- SiSn (I-4), (001) plane strained biaxially by +1.6%, remaining dimensions unchanged: DFT-LDA hole conductivity effective mass (directional harmonic mean) 0.064 m0
- CrNbO4 (Pbcn): r²SCAN+U largest atom-resolved magnetic moment 2.37 Bohr magnetons, μ_0M_s 0.00 T, min(E_non-FM) − E_FM -32 meV per magnetic atom
- Zn4Ga2As3I5 (Pmm2): r²SCAN, without spin-orbit coupling, averaged at 300 K, over all directions average effective mass of holes 0.25 m0
- Ta2WCo9 (P4/mmm): r2SCAN meta-GGA avg. Bader charge (Ta) 1.27 e, avg. Bader charge (W) 0.75 e, avg. Bader charge (Co) -0.37 e
- NaCa2PuO6 (P2_1/c): r²SCAN+U E_form -2.78 eV/atom
- BGGS (BaGa2GeS6) (P1), at T = 300 K: r2SCAN meta-GGA intragrain lattice thermal conductivity along a for a grain size of 100 nm 0.75 W/m-K, κ_L along b in a single 100 nm grain 0.78 W/m-K, lattice thermal conductivity along the c axis within a single 100 nm grain 0.72 W/m-K
- Zn2GeSiN4 (P21), self-trapped electron: r2SCAN meta-GGA (remark: no self-trapped carrier was found) stabilisation energy of the self-trapped state 0.00 eV
- NaIn (Fd-3m): r²SCAN + spin-orbit coupling (remark: The undoped crystal's own electrons and holes change the coefficient by 10 μV/K or more up to 10²¹ per cm³ at 300 K, up to 10²¹ at 600 K and up to 10²¹ at 900 K, and the second set's often at heavier doping and lower temperature too. Those values, of which some even have their sign reversed, hang on the overlap, and on giving electrons and holes the same relaxation time. r2SCAN can close a real gap. HSE06 gives these bands no gap) undoped Seebeck coefficient at room temperature in the density-of-states scattering model 10 μV K⁻¹, undoped Seebeck coefficient at 600 K in the density-of-states scattering model 17 μV K⁻¹, undoped Seebeck coefficient at 900 K in the density-of-states scattering model 18 μV K⁻¹
- (NH4)2SnF6 (P-3m1): r²SCAN+rVV10 shifted to the HSE06 gap static refractive index n(0) 1.46, electronic dielectric constant 2.13, RI at 589 nm 1.47, birefringence Δn at long wavelengths 0.001, Δn(589 nm) 0.001, ν_d 94
- zinc silicate (Zn2SiO4) (I-42m), p-type conduction: HSE06 + spin-orbit coupling 900 K Seebeck coefficient when doped to 1e+18 carriers per cubic centimeter 808 μV K⁻¹, 900 K Seebeck coefficient when doped to 1e+19 carriers per cubic centimeter 609 μV K⁻¹, 900 K Seebeck coefficient when doped to 1e+20 carriers per cubic centimeter 412 μV K⁻¹, 900 K Seebeck coefficient when doped to 1e+21 carriers per cubic centimeter 226 μV K⁻¹
- Mg5Ga2Sn (I4/mcm): r2SCAN meta-GGA interband part of Im ε(ω) at a photon energy of 0.5 eV 95, interband part of Im ε(ω) at a photon energy of 0.75 eV 67, interband part of Im ε(ω) at a photon energy of 1 eV 47, interband part of Im ε(ω) at a photon energy of 1.25 eV 42, interband part of Im ε(ω) at a photon energy of 1.5 eV 36, interband part of Im ε(ω) at a photon energy of 2 eV 28
- SrPd4Ga8 (I4/mmm): r2SCAN meta-GGA intraband plasma frequency 4.56 eV, rms Fermi velocity ⟨v_F²⟩^(1/2) 6.49 ×10⁵ m/s, figure of merit ρ_0λ 16.7 ×10⁻¹⁶ Ω m², min. plasma freq. 3.67 eV, Drude plasma energy (maximum over directions) 4.95 eV, ρλ along the most favorable axis 14.5 ×10⁻¹⁶ Ω m²
- NbW4Mo (C2/m), +1.5% uniaxial strain along [010]: MACE-MPA-0 (machine-learned potential) mean atomic volume 16.4 Å³/atom
- Mg2Sc2Cu4B (I4/mmm): DFT-LDA (remark: doubtful: it includes the strain energy of another functional's geometry) E_form -0.02 eV/atom
- Pd4Ag4AlGa (Cmmm): PET-OMAD-S (machine-learned potential) mean atomic volume 15.2 Å³/atom
- rutile hafnia, point defect C_O: DD-RSH-CAM (remark: further charges may be stable) charge-state transition level (4+/0) referenced to the VBM 3.54 eV, charge-state transition level (4+/0) under the CBM 3.32 eV, charge-state transition level (0/-) referenced to the VBM 3.55 eV, charge-state transition level (0/-) under the CBM 3.31 eV, charge-state transition level (-/2-) referenced to the VBM 4.21 eV, charge-state transition level (-/2-) under the CBM 2.66 eV